First-principles data

r2SCAN+U predicts that Fe2O5V in P-1 has a volume of 12.3 Å³ per atom.
r2SCAN+rVV10 predicts that La3NSeTe in P21/m has a volume of 30.4 Å³ per atom.
r2SCAN gives Hf2N2S in P-3m1 a volume of 14.2 Å³ per atom.
r2SCAN+rVV10 gives HgP2Sr2 in Cmc21 a volume of 26.6 Å³ per atom.
r2SCAN+rVV10 gives Mo3RbSe3 in P63/m a volume of 23.8 Å³ per atom.
PBEsol predicts that PdPt5Fe2 in I4/mmm (remark: not the ground state) has a volume of 14.3 Å³ per atom.
PBEsol gives AlFe2Ge in P4/mmm (P4/mmm ordered phase, 67% dissimilar pairs) a volume of 11.4 Å³ per atom.
HSE06 gives chalcopyrite zinc silicon diarsenide a volume of 21.6 Å³ per atom.
MACE-MPA-0 (machine-learned potential) gives Ag2Cu2Rh in C2/m a volume of 14.9 Å³ per atom.
TM predicts that GaO2SY in P4mm has a volume of 15.5 Å³ per atom.
r2SCAN predicts that Gd2NiRu3 in R-3m has a volume of 17.2 Å³ per atom.
PET-OMAD-S (machine-learned potential) predicts that Zr2TaNbGe2 in Immm (+2.4% biaxial strain in the (001) plane) has a volume of 18.8 Å³ per atom.
rVV10 gives Ti2S2SeTe in P3m1 a volume of 22.2 Å³ per atom.
PET-OMat-S+D3(BJ) (machine-learned potential) gives AgAl2C2Cl8CuO2 in P1 a volume of 23.7 Å³ per atom.
PBEsol predicts that CLiNO in R-3 has a volume of 13.1 Å³ per atom.
r2SCAN predicts that Ta11Cr in Cmmm (-0.8% biaxial strain in the (100) plane) has a volume of 17.5 Å³ per atom.